{"formula": "rhombohedral V2Mn3CoGe2", "sg": "R3m", "case": "constrained to the V2Mn3CoSn2 lattice", "xc": "PBEsol", "remark": "doubtful: the average over energy may be far from the value at the Fermi level itself, and can even change the other way", "density of states within about 0.2 eV of the Fermi level [states/eV per atom]": 0.413}
{"formula": "monoclinic TaMoVCrC2", "sg": "Pm", "case": "superlattice with a 2 + 2 repeat", "xc": "PET-OMat-S (machine-learned potential)", "formation energy [eV per atom]": -0.34}
{"formula": "trigonal CaYCu2Ge2", "sg": "P-3m1", "xc": "r2SCAN", "field gradient Vzz (Cu) [×10²¹ V/m²]": 4.77, "field gradient's asymmetry (Cu)": 0.00, "quadrupole coupling size (Cu) [MHz]": 25.4, "highest NQR line (Cu) [MHz]": 12.7, "field gradient Vzz (Ge) [×10²¹ V/m²]": -1.45, "field gradient's asymmetry (Ge)": 0.00}
{"formula": "NaNb0.75Ta0.25O3/SrTi0.75Zr0.25O3 heterojunction grown on NaNb0.75Ta0.25O3(001)", "xc": "a dielectric-dependent hybrid with spin–orbit coupling", "hole barrier from the first layer into the second [eV]": -0.226, "calculated first layer's gap [eV]": 3.685, "calculated second layer's gap [eV]": 3.797}
{"formula": "orthorhombic Y2PtCu", "sg": "Pmn21", "xc": "r2SCAN", "volume [Å³ per atom]": 21.8}
{"formula": "orthorhombic CsPdCl3", "sg": "Ibam", "xc": "r2SCAN+rVV10", "electron mass (along a) [m_e]": 2.1, "electron mass (along b) [m_e]": 5.3, "electron mass (along c) [m_e]": 44}
{"formula": "rhombohedral InGa2Ge", "sg": "R-3m", "xc": "r2SCAN", "width of hyperbolic range [eV]": 0.00, "mean interband ε2 from 800 to 2500 nm": 51}
{"formula": "monoclinic Cu3Ag2Ga8", "sg": "P2/m", "xc": "r2SCAN", "interband ε2 (0.5 eV)": 92, "interband ε2 (0.75 eV)": 69, "interband ε2 (1 eV)": 50, "interband ε2 (1.25 eV)": 43, "interband ε2 (1.5 eV)": 39, "interband ε2 (2 eV)": 28}
{"formula": "orthorhombic HfZnGa", "sg": "Imma", "xc": "r2SCAN", "sizes of spin moments (with spin-orbit coupling, Hf) [μB]": 0.15}
{"formula": "cubic SrPtF6", "sg": "Fm-3m", "case": "under biaxial strain of +3% in the (001) plane", "xc": "r2SCAN", "volume [Å³ per atom]": 21.6}
{"formula": "orthorhombic Cu2PaF8", "sg": "Fmm2", "xc": "r2SCAN+U", "calculated band gap [eV]": 0.07}
{"formula": "tetragonal CuCoMnO4", "sg": "P4122", "xc": "r2SCAN+U", "quadrupole coupling size (Co) [MHz]": 10.8, "highest NQR line (Co) [MHz]": 2.32, "field gradient Vzz (Mn) [×10²¹ V/m²]": -2.72, "field gradient's asymmetry (Mn)": 0.11, "quadrupole coupling size (Mn) [MHz]": 21.7, "highest NQR line (Mn) [MHz]": 6.49}